Computed values

1. SiAsN (space group P213): r²SCAN cell volume (12 atoms) 145.4 Å³
2. yttrium orthotantalate (space group P21): GGA-PBEsol volume of the conventional unit cell (12 atoms) 140.7 Å³